1. Mg6Al7 [R-3m]: r2SCAN r2SCAN superconducting coherence length in the clean limit 2167 nm, clean-limit London penetration depth (r2SCAN) 36 nm, λ⟨ω²⟩ (r2SCAN) 267 meV², ω_log (r2SCAN) 21.1 meV